Computed values

Ba3Ti3O8 [C2/m, #12], (001) surface plane / RPBE (remark: on (001), next to Ba, O and Ti) / RPBE activation energy for H2 dissociation from the gas phase: 0.67 eV / H2 dissociation TS energy (RPBE): 0.67 eV / RPBE energy of H2 fragments coadsorbed on neighboring sites: 0.22 eV
Ca2Ir5InB2 [P4/mbm] / r2SCAN / V/N: 14.8 Å^3/atom
Ba6Gd2W3O18 [R-3m, #166] / r2SCAN / N_v at 300 K: 1.6e+20 cm⁻³ / energy offset ΔE to the next same-spin valence band: 0.00 eV / magnitude of the VBM offset between spin channels: 0.14 eV
Fm-3m Ag(111) on Cmcm Ta3N5(001) / r2SCAN+rVV10 with HSE06 band edges (remark: this method failed a lab check: a barrier's change between two metals on one substrate) / Φ_Bn: 0.64 eV / Φ_Bp: 1.59 eV
ScSI [Pmmn, #59] / revPBE+D3 (remark: it relaxed far from the starting structure) / E_f: -1.69 eV atom⁻¹
NbSbO4 [Cc, #9] / HSE06 / calculated min. direct gap: 3.73 eV / calculated band gap including spin-orbit coupling: 3.65 eV [observed: NbSbO4 (Pna21): band gap 3.12 eV (powder)]
La3CoBi [Pnma, #62] / r2SCAN+rVV10 / magnitude of the Bi quadrupole coupling constant: 77.8 MHz / highest NQR transition frequency for Bi: 12.8 MHz
ErRuGe [Pnma, #62] / r2SCAN / imaginary dielectric function ε_2 (interband only) at 3 eV: 14 / imaginary dielectric function ε_2 (interband only) at 5 eV: 9.3
CaSnCl4 [C2/m] / HSE06 / E_f: -1.77 eV atom⁻¹
SrVO2(PO4) [P2_1/c, #14] / HSE06 / calculated min. direct gap: 4.18 eV / calculated band gap including spin-orbit coupling: 4.08 eV
Cd3Zn4O7 [R3m, #160] / mBEEF (remark: doubtful: it includes the strain energy of another functional's geometry) / E_f: -1.36 eV atom⁻¹
Li4SeO5 [C2/c], interstitial Li / r2SCAN with HSE06 band edges (remark: further charges may be stable) / number of unpaired electrons in the +1 charge state: 0.00 / number of unpaired electrons in the 0 charge state: 1
InAlO3 [P63/mmc], N on O's site, site 4f at 1/3 2/3 0.09, in the growth that favours it most / r2SCAN with HSE06 band edges / formation energy for E_F in the middle of the band gap: 3.17 eV
Cu2CdSiSe4 [Pmn21] / r2SCAN / copper 3d occupation number per atom: 9.8 / DOS-weighted average of E − E_VBM over occupied Cu 3d states: -1.76 eV / cadmium 4d occupation number per atom: 10 / DOS-weighted average of E − E_VBM over occupied Cd 4d states: -9.07 eV / silicon 3p occupation number per atom: 2.3 / selenium 4p occupation number per atom: 4.8
cubic Laves phase cerium dialuminide / revPBE+D3 / magnetic moment: 0.28 μ_B/atom
MgCu2Ga [P6_3/mmc, #194] / r2SCAN / reflectance at a wavelength of 450 nm: 55 % / reflectance at a wavelength of 550 nm: 67 % / reflectance at a wavelength of 633 nm: 61 % / reflectance at a wavelength of 650 nm: 61 %